| compound | symmetry | functional | electron eff. mass (ab plane) [m0] | electron mass parallel to the c-axis [m0] |
|---|---|---|---|---|
| PbB12H12 | P31c, #159 | r²SCAN | 1.4 | 1.2 |